{"compound": "CaMn3O5", "space_group": "P21/m, No. 11", "method": "r2SCAN+U", "field gradient Vzz (Ca) [×10²¹ V/m²]": 2.78, "field gradient's asymmetry (Ca)": 0.49, "quadrupole coupling size (Ca) [MHz]": 2.75, "highest NQR line (Ca) [MHz]": 0.574}
{"compound": "Cs2GaNpBr6", "space_group": "C2/m, No. 12", "method": "r2SCAN+U", "field gradient Vzz (Cs) [×10²¹ V/m²]": -2.23, "field gradient's asymmetry (Cs)": 0.54, "quadrupole coupling size (Cs) [MHz]": 0.185, "highest NQR line (Cs) [MHz]": 0.038, "field gradient Vzz (Ga) [×10²¹ V/m²]": 0.39, "field gradient's asymmetry (Ga)": 0.52}
{"compound": "ScGaMoO6", "space_group": "P42nm, No. 102", "method": "r²SCAN", "field gradient Vzz (Sc) [×10²¹ V/m²]": 2.09, "field gradient's asymmetry (Sc)": 0.96, "quadrupole coupling size (Sc) [MHz]": 11.1, "highest NQR line (Sc) [MHz]": 2.14, "field gradient Vzz (Ga) [×10²¹ V/m²]": 2.44, "field gradient's asymmetry (Ga)": 0.58}
{"compound": "NiRhSn", "space_group": "P4/nmm, No. 129", "method": "r²SCAN", "field gradient Vzz (Ni) [×10²¹ V/m²]": 1.50, "field gradient's asymmetry (Ni)": 0.00, "quadrupole coupling size (Ni) [MHz]": 5.87, "highest NQR line (Ni) [MHz]": 2.94, "field gradient Vzz (Rh) [×10²¹ V/m²]": -3.85, "field gradient's asymmetry (Rh)": 0.00}
{"compound": "FeNiSi", "space_group": "Pnma", "method": "r²SCAN", "field gradient Vzz (Si) [×10²¹ V/m²]": 1.78, "field gradient's asymmetry (Si)": 0.02}
{"compound": "BaRh2SnP", "space_group": "I4mm, No. 107", "method": "r²SCAN", "field gradient Vzz (Sn) [×10²¹ V/m²]": -9.59, "field gradient's asymmetry (Sn)": 0.00, "field gradient Vzz (P) [×10²¹ V/m²]": -1.13, "field gradient's asymmetry (P)": 0.00}
{"compound": "BaCeCuTeS2", "space_group": "Cmcm, No. 63", "method": "r2SCAN+rVV10", "field gradient Vzz (Ba) [×10²¹ V/m²]": -4.75, "field gradient's asymmetry (Ba)": 0.86, "quadrupole coupling size (Ba) [MHz]": 27.1, "highest NQR line (Ba) [MHz]": 15.1, "field gradient Vzz (Cu) [×10²¹ V/m²]": 1.99, "field gradient's asymmetry (Cu)": 0.92}
{"compound": "K2NpSnBr8", "space_group": "P2/m", "method": "r2SCAN+U", "field gradient Vzz (K) [×10²¹ V/m²]": 1.31, "field gradient's asymmetry (K)": 0.84, "quadrupole coupling size (K) [MHz]": 1.91, "highest NQR line (K) [MHz]": 1.06, "field gradient Vzz (Sn) [×10²¹ V/m²]": -16.5, "field gradient's asymmetry (Sn)": 0.17}
{"compound": "VTeS", "space_group": "C2/m", "method": "r2SCAN+rVV10", "field gradient Vzz (S) [×10²¹ V/m²]": -3.04, "field gradient's asymmetry (S)": 0.23, "quadrupole coupling size (S) [MHz]": 5.09, "highest NQR line (S) [MHz]": 2.57}
{"compound": "SrRh2GeAs", "space_group": "I4mm", "method": "r²SCAN", "field gradient Vzz (Sr) [×10²¹ V/m²]": -3.19, "field gradient's asymmetry (Sr)": 0.00, "quadrupole coupling size (Sr) [MHz]": 23.5, "highest NQR line (Sr) [MHz]": 3.92, "field gradient Vzz (Rh) [×10²¹ V/m²]": -1.69, "field gradient's asymmetry (Rh)": 0.24}
{"compound": "EuScAs", "space_group": "I4/mmm, No. 139", "method": "r²SCAN", "field gradient Vzz (Eu) [×10²¹ V/m²]": -2.17, "field gradient's asymmetry (Eu)": 0.00, "quadrupole coupling size (Eu) [MHz]": 47.4, "highest NQR line (Eu) [MHz]": 14.2, "field gradient Vzz (Sc) [×10²¹ V/m²]": 1.17, "field gradient's asymmetry (Sc)": 0.91}
{"compound": "KCu2MnCl6", "space_group": "C2/c, No. 15", "method": "r2SCAN+U+rVV10", "field gradient Vzz (K) [×10²¹ V/m²]": -1.21, "field gradient's asymmetry (K)": 0.98, "quadrupole coupling size (K) [MHz]": 1.77, "highest NQR line (K) [MHz]": 1.01, "field gradient Vzz (Cu) [×10²¹ V/m²]": -5.86, "field gradient's asymmetry (Cu)": 0.76}
{"compound": "MgV6O5F19", "space_group": "P1, No. 1", "method": "r2SCAN+U+rVV10", "field gradient Vzz (Mg) [×10²¹ V/m²]": 0.55, "field gradient's asymmetry (Mg)": 0.15, "quadrupole coupling size (Mg) [MHz]": 2.63, "highest NQR line (Mg) [MHz]": 0.787}
{"compound": "Ag2Ga10Sn", "space_group": "Fmmm, No. 69", "method": "r²SCAN", "field gradient Vzz (Ag) [×10²¹ V/m²]": -6.47, "field gradient's asymmetry (Ag)": 0.01, "field gradient Vzz (Sn) [×10²¹ V/m²]": -2.61, "field gradient's asymmetry (Sn)": 0.69}
{"compound": "Ni2In2Ga", "space_group": "Immm, No. 71", "method": "r²SCAN", "field gradient Vzz (Ni) [×10²¹ V/m²]": -3.10, "field gradient's asymmetry (Ni)": 0.76, "quadrupole coupling size (Ni) [MHz]": 12.2, "highest NQR line (Ni) [MHz]": 6.64, "field gradient Vzz (In) [×10²¹ V/m²]": 4.68, "field gradient's asymmetry (In)": 0.98}
{"compound": "NbAgAu2", "space_group": "P4/mmm", "method": "r²SCAN", "field gradient Vzz (Nb) [×10²¹ V/m²]": 1.95, "field gradient's asymmetry (Nb)": 0.00, "quadrupole coupling size (Nb) [MHz]": 15.1, "highest NQR line (Nb) [MHz]": 2.51, "field gradient Vzz (Ag) [×10²¹ V/m²]": 1.99, "field gradient's asymmetry (Ag)": 0.00}
{"compound": "Mn3GeBr8", "space_group": "R-3m, No. 166", "method": "r2SCAN+U+rVV10", "field gradient Vzz (Mn) [×10²¹ V/m²]": 0.49, "field gradient's asymmetry (Mn)": 0.83, "quadrupole coupling size (Mn) [MHz]": 3.90, "highest NQR line (Mn) [MHz]": 1.06, "field gradient Vzz (Ge) [×10²¹ V/m²]": 0.72, "field gradient's asymmetry (Ge)": 0.00}
{"compound": "RbCuCdS2", "space_group": "Cmme, No. 67", "method": "r2SCAN+rVV10", "field gradient Vzz (Rb) [×10²¹ V/m²]": 3.08, "field gradient's asymmetry (Rb)": 0.58, "quadrupole coupling size (Rb) [MHz]": 9.94, "highest NQR line (Rb) [MHz]": 5.24, "field gradient Vzz (Cu) [×10²¹ V/m²]": -11.3, "field gradient's asymmetry (Cu)": 0.32}
{"compound": "CaAg2PuS4", "space_group": "I-4m2", "method": "r²SCAN", "field gradient Vzz (Ca) [×10²¹ V/m²]": 1.32, "field gradient's asymmetry (Ca)": 0.02, "quadrupole coupling size (Ca) [MHz]": 1.31, "highest NQR line (Ca) [MHz]": 0.280}
{"compound": "Cs2CuVSe4", "space_group": "Fddd, No. 70", "method": "r2SCAN+rVV10", "field gradient Vzz (Cs) [×10²¹ V/m²]": -1.10, "field gradient's asymmetry (Cs)": 0.51, "quadrupole coupling size (Cs) [MHz]": 0.091, "highest NQR line (Cs) [MHz]": 0.019, "field gradient Vzz (Cu) [×10²¹ V/m²]": -1.10, "field gradient's asymmetry (Cu)": 0.51}
{"compound": "Al2SnSe4", "space_group": "I4/m, No. 87", "method": "r2SCAN+rVV10", "field gradient Vzz (Al) [×10²¹ V/m²]": -0.64, "field gradient's asymmetry (Al)": 0.00, "quadrupole coupling size (Al) [MHz]": 2.27, "highest NQR line (Al) [MHz]": 0.681, "field gradient Vzz (Sn) [×10²¹ V/m²]": 30.9, "field gradient's asymmetry (Sn)": 0.00}
{"compound": "BiNiIrO6", "space_group": "P42nm, No. 102", "method": "r2SCAN+U", "field gradient Vzz (Bi) [×10²¹ V/m²]": 19.3, "field gradient's asymmetry (Bi)": 0.20, "quadrupole coupling size (Bi) [MHz]": 197, "highest NQR line (Bi) [MHz]": 32.7, "field gradient Vzz (Ni) [×10²¹ V/m²]": -1.00}
{"compound": "Ag2PtBr6", "space_group": "R-3, No. 148", "method": "r2SCAN+rVV10", "field gradient Vzz (Ag) [×10²¹ V/m²]": 4.11, "field gradient's asymmetry (Ag)": 0.00, "field gradient Vzz (Br) [×10²¹ V/m²]": 50.1, "field gradient's asymmetry (Br)": 0.24, "quadrupole coupling size (Br) [MHz]": 374, "highest NQR line (Br) [MHz]": 189}
{"compound": "LuCmV2O8", "space_group": "I-4m2, No. 119", "method": "r²SCAN", "field gradient Vzz (Lu) [×10²¹ V/m²]": 6.28, "field gradient's asymmetry (Lu)": 0.00, "quadrupole coupling size (Lu) [MHz]": 530, "highest NQR line (Lu) [MHz]": 114}